FeCo2Pd2Pt (space group Amm2) / r2SCAN, harmonic, at constant volume / CV(298 K) from r2SCAN harmonic phonons: 141.6 J/(mol K)
SrNiCoF6 (space group P-31c) / r2SCAN+U / heat capacity at 50 K and constant volume: 40.5 J/(mol K) / heat capacity at 100 K and constant volume: 98.1 J/(mol K) / heat capacity at 200 K and constant volume: 167.4 J/(mol K) / heat capacity at 298 K and constant volume: 194.4 J/(mol K) / heat capacity at 600 K and constant volume: 216.0 J/(mol K) / heat capacity at 1000 K and constant volume: 221.4 J/(mol K)
ordered ScGa0.2Al0.8 (space group P4/mmm) / r2SCAN / distance to the convex hull: 26 meV atom⁻¹ / cohesive energy: 4.24 eV/atom / electronic density of states at the Fermi level N(EF): 0.40 per eV per atom / band-structure Sommerfeld coefficient γ_band: 1.88 mJ/(mol K²) / volumetric mass density: 3.51 g/cm^3
NiAuSn (space group Pnma) / r2SCAN / distance to the convex hull: 6 meV atom⁻¹ / cohesive energy: 3.93 eV/atom / electronic density of states at the Fermi level N(EF): 0.43 per eV per atom / band-structure Sommerfeld coefficient γ_band: 3.00 mJ/(mol K²) / volumetric mass density: 11.79 g/cm^3 / ΔHf (incl. SOC): -0.153 eV/atom
NbMoW2Ru4Co8 (space group I4mm), under 2.5 GPa pressure / PBEsol+DMFT / electronic heat capacity coefficient: 36.40 mJ/(mol K²)
anatase (TiO2) / r2SCAN / heat capacity at 50 K and constant volume: 5.4 J/(mol K) / heat capacity at 100 K and constant volume: 19.5 J/(mol K) / heat capacity at 200 K and constant volume: 42.6 J/(mol K) / heat capacity at 298 K and constant volume: 55.2 J/(mol K) / heat capacity at 600 K and constant volume: 68.7 J/(mol K) / heat capacity at 1000 K and constant volume: 72.6 J/(mol K) [experiment: heat capacity = 56.7 J/(mol K) (anatase, 298 K)]
Pb2Bi2Se5 (space group P-3m1) / r2SCAN+rVV10 / S_vib(50 K): 84.6 J/(mol K) / S_vib(100 K): 197.1 J/(mol K) / S_vib(200 K): 339.3 J/(mol K) / S_vib(298 K): 425.7 J/(mol K) / S_vib(600 K): 581.4 J/(mol K) / S_vib(1000 K): 695.7 J/(mol K)
RuNiCu5Al (space group Pmm2), at 4 GPa / PBEsol+DMFT / electronic heat capacity coefficient: 20.256 mJ/(mol K²)
HfZrCB (space group P4/mmm) / r2SCAN / min. optical phonon freq. at Γ (imag. as negative): 169.9 cm^-1 / orientation-averaged linear thermal expansion coefficient αL(300 K): 6.141 ppm/K / linear thermal expansion coefficient perpendicular to the c axis at room temperature: 5.870 ppm/K / αc at room temperature: 6.683 ppm/K / mean Gruneisen parameter ⟨γ⟩ (300 K): 1.538 / heat capacity Cp at room temperature: 79.44 J/(mol K)
ordered Zr0.5Ti2.5N4 (space group Cmmm) / PBEsol+DMFT / electronic heat capacity coefficient: 2.058 mJ/(mol K²)
Cu7Al (space group Fm-3m) / r2SCAN / distance to the convex hull: 9 meV atom⁻¹ / cohesive energy: 3.95 eV/atom / electronic density of states at the Fermi level N(EF): 0.25 per eV per atom / band-structure Sommerfeld coefficient γ_band: 4.72 mJ/(mol K²) / volumetric mass density: 8.32 g/cm^3
Ba2NiRhSi2 (space group P-4m2) / r2SCAN+rVV10 / distance to the convex hull: 39 meV atom⁻¹ / cohesive energy: 4.78 eV/atom / electronic density of states at the Fermi level N(EF): 0.47 per eV per atom / band-structure Sommerfeld coefficient γ_band: 6.66 mJ/(mol K²) / volumetric mass density: 5.07 g/cm^3
SrYCuSi3 (space group Fmmm) / r2SCAN / distance to the convex hull: 51 meV atom⁻¹ / cohesive energy: 4.59 eV/atom / electronic density of states at the Fermi level N(EF): 0.39 per eV per atom / band-structure Sommerfeld coefficient γ_band: 5.52 mJ/(mol K²) / volumetric mass density: 4.39 g/cm^3
La4Bi3Te (space group I4/mmm) / r2SCAN+rVV10 / distance to the convex hull: 0.0 meV atom⁻¹ / cohesive energy: 4.85 eV/atom / electronic density of states at the Fermi level N(EF): 0.30 per eV per atom / band-structure Sommerfeld coefficient γ_band: 5.68 mJ/(mol K²) / volumetric mass density: 7.62 g/cm^3 / ΔHf (incl. SOC): -1.453 eV/atom
Ca3Sr3As4P2 (space group P-62m) / r2SCAN / min. optical phonon freq. at Γ (imag. as negative): 88.17 cm^-1 / orientation-averaged linear thermal expansion coefficient αL(300 K): 11.96 ppm/K / mean Gruneisen parameter ⟨γ⟩ (300 K): 1.222 / heat capacity Cp at room temperature: 288.4 J/(mol K) / standard entropy at 298.15 K: 422.8 J/(mol K)
YNi2 (space group Fd-3m), with the same lattice as CmNi2 / PBEsol+DMFT / electronic heat capacity coefficient: 3.036 mJ/(mol K²)
Ni12AlSi3 (space group P4/mmm) / r2SCAN / distance to the convex hull: 0.0 meV atom⁻¹ / cohesive energy: 5.02 eV/atom / electronic density of states at the Fermi level N(EF): 0.57 per eV per atom / band-structure Sommerfeld coefficient γ_band: 21.4 mJ/(mol K²) / volumetric mass density: 8.03 g/cm^3
ordered W0.5Mo0.5AlN2 (11-20) surface (space group P3m1), thickness t = 7.5 Å / PBEsol+DMFT / electronic heat capacity coefficient: 2.360 mJ/(mol K²)
Sc2WRh9 (space group P4/mmm) / r2SCAN / distance to the convex hull: 16 meV atom⁻¹ / cohesive energy: 5.95 eV/atom / electronic density of states at the Fermi level N(EF): 0.88 per eV per atom / band-structure Sommerfeld coefficient γ_band: 24.8 mJ/(mol K²) / volumetric mass density: 11.4 g/cm^3 / ΔHf (incl. SOC): -0.528 eV/atom
Hf2Mn5B4 (space group Fmmm) / r2SCAN / distance to the convex hull: 227 meV atom⁻¹ / cohesive energy: 5.23 eV/atom / electronic density of states at the Fermi level N(EF): 0.46 per eV per atom / band-structure Sommerfeld coefficient γ_band: 11.8 mJ/(mol K²) / volumetric mass density: 9.04 g/cm^3 / ΔHf (incl. SOC): -0.357 eV/atom
In2Ge2O7 (space group Fd-3m) / r2SCAN / heat capacity at 50 K and constant volume: 31 J/(mol K) / heat capacity at 100 K and constant volume: 79 J/(mol K) / heat capacity at 200 K and constant volume: 157 J/(mol K) / heat capacity at 298 K and constant volume: 202 J/(mol K) / heat capacity at 600 K and constant volume: 251 J/(mol K) / heat capacity at 1000 K and constant volume: 265 J/(mol K)
TiCu4Ag (space group F-43m) / r2SCAN, harmonic, at constant volume / CV(298 K) from r2SCAN harmonic phonons: 141.0 J/(mol K)
NH4Al(BH4)4 (space group Fddd) / r2SCAN+rVV10 / heat capacity at 50 K and constant volume: 42 J/(mol K) / heat capacity at 100 K and constant volume: 96 J/(mol K) / heat capacity at 200 K and constant volume: 179 J/(mol K) / heat capacity at 298 K and constant volume: 237 J/(mol K) / heat capacity at 600 K and constant volume: 372 J/(mol K) / heat capacity at 1000 K and constant volume: 486 J/(mol K)
ZrNb3C4 (space group Cmmm) / r2SCAN / distance to the convex hull: 9 meV atom⁻¹ / cohesive energy: 7.67 eV/atom / electronic density of states at the Fermi level N(EF): 0.36 per eV per atom / band-structure Sommerfeld coefficient γ_band: 6.88 mJ/(mol K²) / volumetric mass density: 7.45 g/cm^3
Ti2TaVGe2 (space group Immm) / PBEsol+DMFT / electronic heat capacity coefficient: 9.132 mJ/(mol K²)
BaCaCuO3 (space group C2/m) / r2SCAN / S_vib(50 K): 9.6 J/(mol K) / S_vib(100 K): 39.0 J/(mol K) / S_vib(200 K): 99.6 J/(mol K) / S_vib(298 K): 147.6 J/(mol K) / S_vib(600 K): 243.6 J/(mol K) / S_vib(1000 K): 318.0 J/(mol K)
Y2AlVO6 (space group P21/c) / r2SCAN+U / S_vib(50 K): 6 J/(mol K) / S_vib(100 K): 31 J/(mol K) / S_vib(200 K): 101 J/(mol K) / S_vib(298 K): 167 J/(mol K) / S_vib(600 K): 315 J/(mol K) / S_vib(1000 K): 437 J/(mol K)
Hf3Co6Al2 (space group Im-3m) / r2SCAN / distance to the convex hull: 121 meV atom⁻¹ / cohesive energy: 5.33 eV/atom / electronic density of states at the Fermi level N(EF): 1.01 per eV per atom / band-structure Sommerfeld coefficient γ_band: 26.2 mJ/(mol K²) / volumetric mass density: 10.18 g/cm^3 / ΔHf (incl. SOC): -0.367 eV/atom
Ba3In2GeSi (space group Imm2) / r2SCAN / distance to the convex hull: 47 meV atom⁻¹ / cohesive energy: 3.37 eV/atom / electronic density of states at the Fermi level N(EF): 0.37 per eV per atom / band-structure Sommerfeld coefficient γ_band: 6.16 mJ/(mol K²) / volumetric mass density: 5.12 g/cm^3
WTeSe (space group C2/m) / r2SCAN+rVV10 / S_vib(50 K): 11.7 J/(mol K) / S_vib(100 K): 36.9 J/(mol K) / S_vib(200 K): 78.0 J/(mol K) / S_vib(298 K): 105.6 J/(mol K) / S_vib(600 K): 156.3 J/(mol K) / S_vib(1000 K): 194.1 J/(mol K)
FeZn5Cd (space group Ama2) / PBEsol+DMFT / electronic heat capacity coefficient: 10.941 mJ/(mol K²)
AgGeSbO5 (space group C2/c) / r2SCAN / heat capacity at 50 K and constant volume: 30.4 J/(mol K) / heat capacity at 100 K and constant volume: 69.6 J/(mol K) / heat capacity at 200 K and constant volume: 121.6 J/(mol K) / heat capacity at 298 K and constant volume: 150.4 J/(mol K) / heat capacity at 600 K and constant volume: 183.2 J/(mol K) / heat capacity at 1000 K and constant volume: 192.8 J/(mol K)